Computed values

Task: estimate the Boltzmann equation in r2SCAN result for MnGe2O6 [P42/mnm] (temperature: 300, grain: 20) (remark: without scattering by spins).
Answer: lattice thermal conductivity (κxx + κyy + κzz)/3 at 300 K (r2SCAN, BTE) 35.73 W/(m K), lowest principal lattice thermal conductivity at 300 K from the phonon Boltzmann equation with r2SCAN force constants 31.51 W/(m K), anisotropy factor κ_lat(max)/κ_lat(min) at T = 300 K from the BTE with the r2SCAN meta-GGA 1.40 and isotropically averaged lattice contribution to the thermal conductivity for a crystallite size of 20 nm at 300 K (DFT, r2SCAN) 10.1 W/(m K)

Q: What does Boltzmann equation in r2SCAN+rVV10 give for Cd1 S2 Zn1 [P-4m2] (temperature: 300)?
A: The lattice thermal conductivity (κxx + κyy + κzz)/3 at 300 K (r2SCAN, BTE) is 13.40 W/(m K), the lowest principal lattice thermal conductivity at 300 K from the phonon Boltzmann equation with r2SCAN force constants is 12.30 W/(m K), the anisotropy factor κ_lat(max)/κ_lat(min) at T = 300 K from the BTE with the r2SCAN meta-GGA is 1.13, the mean fractional phonon linewidth ⟨Γ/ω⟩ at T = 300 K from vdW-corrected r²SCAN is 0.9 % and the coherence fraction κC/(κP + κC) at 300 K from r2SCAN BTE calculations is 0.42 %.

Q: What does Boltzmann equation in r2SCAN give for MgZnSnO4 [P4122] (temperature: 300, grain: 20)?
A: The lattice thermal conductivity (κxx + κyy + κzz)/3 at 300 K (r2SCAN, BTE) is 14.88 W/(m K), the lowest principal lattice thermal conductivity at 300 K from the phonon Boltzmann equation with r2SCAN force constants is 14.31 W/(m K), the anisotropy factor κ_lat(max)/κ_lat(min) at T = 300 K from the BTE with the r2SCAN meta-GGA is 1.12, the mean relative phonon linewidth at 300 K (BTE, r2SCAN) is 1.21 %, the coherence fraction κC/(κP + κC) at 300 K from r2SCAN BTE calculations is 2.86 % and the isotropically averaged lattice contribution to the thermal conductivity for a crystallite size of 20 nm at 300 K (DFT, r2SCAN) is 3.04 W/(m K).

Q: What does Boltzmann equation in r2SCAN give for O4 Rb1 Tl1 Zn3 [C2] (temperature: 300)?
A: The lattice thermal conductivity (κxx + κyy + κzz)/3 at 300 K (r2SCAN, BTE) is 1.31 W/(m K), the lowest principal lattice thermal conductivity at 300 K from the phonon Boltzmann equation with r2SCAN force constants is 1.09 W/(m K), the anisotropy factor κ_lat(max)/κ_lat(min) at T = 300 K from the BTE with the r2SCAN meta-GGA is 1.55, the mean phonon Γ/ω (r2SCAN, 300 K) is 4.1 % and the off-diagonal share of κ_lat at 300 K with the r2SCAN meta-GGA is 26 %.

Q: What does Boltzmann equation in r2SCAN+rVV10 give for Mg1 Te9 [C2] (temperature: 300)?
A: The lattice thermal conductivity (κxx + κyy + κzz)/3 at 300 K (r2SCAN, BTE) is 0.70 W/(m K), the lowest principal lattice thermal conductivity at 300 K from the phonon Boltzmann equation with r2SCAN force constants is 0.65 W/(m K), the anisotropy factor κ_lat(max)/κ_lat(min) at T = 300 K from the BTE with the r2SCAN meta-GGA is 1.14, the mean relative phonon linewidth at 300 K (BTE, r2SCAN) is 2.67 % and the coherence fraction κC/(κP + κC) at 300 K from r2SCAN BTE calculations is 12.10 %.

Q: What does Boltzmann equation in r2SCAN+D4 give for Ge2Se3 [R-3m] (remark: without scattering by electrons; metallic, and in good metals electrons carry most of the heat; the lattice part leaves out scattering by electrons, so may be too high)?
A: The lattice thermal conductivity (κxx + κyy + κzz)/3 at 300 K (r2SCAN, BTE) is 2.77 W/(m K), the lowest principal lattice thermal conductivity at 300 K from the phonon Boltzmann equation with r2SCAN force constants is 0.68 W/(m K) and the κL,max/κL,min (r2SCAN+vdW, 300 K) is 5.6.

Q: What does Boltzmann equation in r2SCAN give for GeSi8As7 [P2/m] (temperature: 300)?
A: The lattice thermal conductivity (κxx + κyy + κzz)/3 at 300 K (r2SCAN, BTE) is 23.76 W/(m K), the lowest directional κL at 300 K (r2SCAN) is 2.68 W/(m K), the κph anisotropy (most conductive over least conductive direction) at T = 300 K in r2SCAN is 18.4, the mean phonon Γ/ω (r2SCAN, 300 K) is 0.4 % and the coherence fraction κC/(κP + κC) at 300 K from r2SCAN BTE calculations is 0.47 %.

Q: What does Boltzmann equation in r2SCAN give for Al1 As1 O4 [Cmmm] (temperature: 300, grain: 20)?
A: The lattice thermal conductivity (κxx + κyy + κzz)/3 at 300 K (r2SCAN, BTE) is 49.84 W/(m K), the lowest principal lattice thermal conductivity at 300 K from the phonon Boltzmann equation with r2SCAN force constants is 26.77 W/(m K), the anisotropy factor κ_lat(max)/κ_lat(min) at T = 300 K from the BTE with the r2SCAN meta-GGA is 2.55, the mean relative phonon linewidth at 300 K (BTE, r2SCAN) is 0.80 %, the coherence fraction κC/(κP + κC) at 300 K from r2SCAN BTE calculations is 0.69 % and the isotropically averaged lattice contribution to the thermal conductivity for a crystallite size of 20 nm at 300 K (DFT, r2SCAN) is 14.4 W/(m K).